r2SCAN+rVV10 run on monoclinic K₂MgMo₄O₁₆Zr [C2/m, no. 12] finished: unit cell volume = 805.9 Å³, number of atoms in the cell = 48
PBEsol run on orthorhombic AgAuBa₂Te₆Y₂ [Amm2, no. 38] finished: cell volume V = 739.7 Å³, number of atoms in the cell = 24
PBEsol run on AuCu3-type YIn3 [Pm-3m] finished: conventional cell volume (Z = 1) = 95.21 Å³
r2SCAN+U run on NiCr7O12 [R3c] finished: unit cell volume (hexagonal axes) = 1159 Å³, number of atoms in the cell = 120, volume per atom = 9.660 Å³
PBEsol run on monoclinic Ge₃Pd₄Si [P2₁/m, no. 11] finished: unit-cell volume = 248.1 Å³, number of formula units Z = 2, volume per atom = 15.50 Å³
vdW-DF-cx run on orthorhombic GaNdO₃ finished: cell volume = 232.0 Å³, number of atoms in the cell = 20
PBEsol run on SrLaF5 [C2/c] finished: conventional cell volume = 416.3 Å³, number of atoms in the cell = 28
MS2 run on trigonal Al₃As₂B₃Sb₄ [P3m1, no. 156] finished: cell volume (12 atoms) = 259.8 Å³